r²SCAN predicts that amorphous cobalt-niobium-tantalum-zirconium (83 at.% Co, 6 at.% Nb, 6 at.% Ta and 5 at.% Zr) (remark: a learned potential made the glass) has a c_v (harmonic, 500 K) of 0.347 J g⁻¹ K⁻¹ and a c_v (harmonic, 600 K) of 0.350 J g⁻¹ K⁻¹.